DFT results

| crystal | space group | functional | convex hull distance ΔE_hull [meV atom⁻¹] | theoretical density [g/cm^3] |
|---|---|---|---|---|
| monoclinic K2CoSe2O6 | C2/m, #12 | r2SCAN+U | 0.0 | 3.98 |
| monoclinic Fe2Ca3Si4O14 | C2/c, #15 | r2SCAN+U | 46 | 3.48 |